Simulation summary

Formula; Space group; Theory; Remark; B/G ratio; Longitudinal wave velocity [km s⁻¹]; Transverse sound velocity [km s⁻¹]; Debye velocity [km s⁻¹]; Debye temp. [K]; Minimal lattice thermal conductivity (k_min) [W/(m·K)]
NiPd4Pt; C2/m; DFT (r2SCAN); metallic, and in good metals electrons carry most of the heat; 2.98; 4.64; 2.23; 2.51; 306; 0.85
Y3RuPt2InSn2; Amm2; DFT (r2SCAN); metallic, and in good metals electrons carry most of the heat; 2.73; 4.20; 2.08; 2.34; 251; 0.60